Simulation summary

We ran PBE on TeMoO₆ [#123] and found that its unit cell volume (Z = 1) is 109.7 Å³ and its volume per atom is 13.72 Å³.
When Sr3CeHg4 [Im-3m] is calculated with PBEsol, the unit cell volume is 463.0 Å³ and the number of formula units Z is 2.
When ε-titanium(II) hydride [#139] is calculated with LDA, the unit cell volume is 40.81 Å³, the number of formula units Z is 2 and the volume per atom is 6.802 Å³.
We ran PBE on Ca2ZrHfO6 [P4/mmm] and found that its cell volume is 139.8 Å³, its number of atoms in the cell is 10 and its volume per atom is 13.98 Å³.
We ran r2SCAN on Zr₄CuSnC₂ (zirconium copper tin carbide) [#187] and found that its unit-cell volume (8 atoms) is 136.1 Å³.
When C₁₂H₁₃B₂N [#2] is calculated with r²SCAN+rVV10, the volume of the unit cell is 502.3 Å³ and the number of atoms in the cell is 56.
When Pb₄SnSeTe₄ [#160] is calculated with PET-OMat-S (machine-learned potential), the cell volume V (hexagonal axes, 30 atoms) is 1018 Å³.
When Ti2V3Cu [R-3m] is calculated with r2SCAN, the volume of the conventional unit cell (hexagonal axes) is 257.9 Å³ and the number of formula units Z is 3.